triclinic C₂₆H₃₂N₁₀NiS₂ (P-1) was studied in r2SCAN+rVV10, where its ΔE_f equals -0.01 eV/atom.
monoclinic CaV₂TeO₈ (C2/m) was studied in DFT (r2SCAN), where its effective electron mass in the b direction equals 0.75 m_0, its electron mass parallel to the a-axis equals 1.2 m_0 and its effective electron mass in the c direction equals 9.2 m_0.
Within a dielectric-dependent hybrid + spin-orbit coupling, β-AlIn0.25Ga0.75O3/β-Al1.25Ga0.75O3 on β-Al1.25Ga0.75O3(010) (remark: this method failed a lab check: barrier for holes) is found to have a valence-band offset (β-AlIn₀.₂₅Ga₀.₇₅O₃ minus β-Al₁.₂₅Ga₀.₇₅O₃) of -0.013 eV.
Within DFT (r2SCAN), La2Au3InGe4 (P-4m2) is found to have a Fermi-level DOS including spin-orbit effects of 0.29 per eV per atom.
Within DFT (r2SCAN), As_S (site 2 of 2) in monoclinic ordered SrS₀.₈Se₀.₂ (C2/m) (1 out of 12) is found to have a computed width of the largest electronic gap close to E_F of 1.682 eV and a computed HOMO-LUMO energy gap ΔE_HL of 0.538 eV.
The (0001) surface of Sb8Se3 (R-3m) was studied in r2SCAN+rVV10, where its γ_surf equals 0.22 J m⁻².
a MgPSe₃(0001) [R-3]/ScPdSb(110) [F-43m] stack was studied in r2SCAN+rVV10 with HSE06 band edges, where its valence-band offset (MgPSe₃ minus ScPdSb) equals -1.95 eV and its conduction-band offset (MgPSe₃ minus ScPdSb) equals 0.65 eV.
hexagonal Zr₆VBi₂ (P-62m) was studied in DFT (r2SCAN), where its D_calc equals 8.21 g cm⁻³.
orthorhombic BaZn₂Si₂O₇ (Cmcm) was studied in DFT (r2SCAN), where its ΔE_f equals -2.68 eV/atom.
rhombohedral ordered In₀.₅Ga₁.₅O₃ (R3) was studied in DFT (r2SCAN), where its ΔE_f equals -1.97 eV/atom.
Within r2SCAN+rVV10, hexagonal LaHBr₂ (P6₃/mmc) (evaluated at temperature T = 300 K) is found to have a lattice thermal conductivity κ_L in the a direction of 9.0 W/m·K, a κ_L along b of 9.0 W/m·K and a lattice thermal conductivity along the c axis of 1.2 W/m·K.
orthorhombic Ca₃MnN₄ (Pnma) was studied in DFT (r2SCAN), where its volume dependence of the magnetic moment, ∂ln m/∂ln V equals 0.40.
Within DFT (r2SCAN), monoclinic Ba₈Bi₄O₁₇ (Cm) is found to have a ΔE_f of -2.18 eV/atom.
hexagonal Ta₄GaC₂S (P-6m2) was studied in DFT (r2SCAN), where its elastic tensor component C11 equals 340 GPa, its elastic tensor component C12 equals 92.6 GPa, its elastic tensor component C13 equals 177 GPa, its elastic tensor component C33 equals 317 GPa and its elastic tensor component C44 equals 145 GPa.
Within DFT (r2SCAN), FeZn3 (P63/mmc) is found to have an imaginary dielectric function ε_2 (interband only) at 3 eV of 18 and an imaginary dielectric function ε_2 (interband only) at 5 eV of 10.
Within r2SCAN+rVV10, rhombohedral Y₂GeSe (R-3m) is found to have a L* (CIELAB colour) of 65, a CIELAB a* of 4, a CIELAB b* of 1 and a CIELAB chroma of 4.